Computed values

Ni2AgCuIn2 (Amm2) / DFT (PBEsol) / unit cell volume: 203.7 Å³ / number of atoms in the cell: 12
Cd2SiTe4 (I-42m, no. 121) / DFT (PBEsol) / unit cell volume: 466.4 Å³ / number of atoms in the cell: 14 / volume per atom: 33.31 Å³
MgIn2Se4 (R-3m) / HSE06+D3 / unit cell volume (hexagonal axes): 547.1 Å³ / number of atoms in the cell: 21
Pt2PdSn (I-4m2, no. 119) / DFT (r2SCAN) / unit cell volume (8 atoms): 130.1 Å³ / volume per atom: 16.26 Å³
CdGeAs2 (P-4m2, no. 115) / DFT (r2SCAN) / unit cell volume: 101.8 Å³ / number of formula units Z: 1 / volume per atom: 25.44 Å³
NbGa2 (P6/mmm, no. 191) / PET-MAD-S 1.6 (machine-learned potential) / unit cell volume (Z = 1): 47.51 Å³
BiSnBr2 (P21/m, no. 11) / r2SCAN+rVV10 / unit cell volume: 539.7 Å³ / number of atoms in the cell: 16
TeSe2 (C2/m, no. 12) / r2SCAN+D3(BJ) / unit cell volume (6 atoms): 169.1 Å³
Mg2Ni3Sn2 (R3m, no. 160) / DFT (r2SCAN) / unit cell volume (hexagonal axes): 335.4 Å³ / number of atoms in the cell: 21
LaMoN3 (Ama2) / DFT (PBEsol) / unit cell volume (Z = 4): 318.6 Å³
BaSrOSe (P4/mmm, no. 123) / DFT (PBEsol) / unit cell volume (4 atoms): 106.5 Å³
Ba3Ti2O7 (Imm2, no. 44) / DFT (PBEsol) / unit cell volume: 338.8 Å³ / number of atoms in the cell: 24